sapphire (Al$_{2}$O$_{3}$), Al-site Fe; hybrid DFT (HSE06); net magnetic moment of the defect with charge +2: 3 μ_B; net magnetic moment of the defect with charge +1: 2 μ_B; net magnetic moment of the defect with charge 0: 5 μ_B; net magnetic moment of the defect with charge -1: 4 μ_B; net magnetic moment of the defect with charge -2: 3 μ_B
HfO$_{2}$ [Pca2$_{1}$], complex formed by Hf-site Sr and an O monovacancy; hybrid DFT (HSE06); net magnetic moment of the defect with charge 0: 0 μ_B; net magnetic moment of the defect with charge -1: 1 μ_B; net magnetic moment of the defect with charge -2: 0 μ_B; net magnetic moment of the defect with charge -4: 0 μ_B